Simulation summary

Br₂Tl [Pnna, No. 52] | DFT-HSE06 | high-frequency dielectric constant 4.13 | real part of the refractive index 2.03 | birefringence δ 0.068 | reflectivity below the band gap 0.116 | electronic polarisability 12.9 Å³ per formula unit
Ba₃Cu₂Er₂O₁₀Pt [C2/m, No. 12] | DFT-HSE06 | high-frequency dielectric constant 4.35 | real part of the refractive index 2.09 | birefringence δ 0.159 | reflectivity below the band gap 0.124 | electronic polarisability 32.1 Å³ per formula unit
InP4N7 [Pmn21] | DFT-HSE06 | high-frequency dielectric constant 4.72 | real part of the refractive index 2.17 | birefringence δ 0.049 | reflectivity below the band gap 0.137 | electronic polarisability 18.8 Å³ per formula unit
Ca2MnNbO6 [P21/c] | r2SCAN+U and HSE06 | high-frequency dielectric constant 4.81 | ionic part of the relative permittivity 24.6 | real part of the refractive index 2.19 | birefringence δ 0.080 | reflectivity below the band gap 0.140 | electronic polarisability 15.6 Å³ per formula unit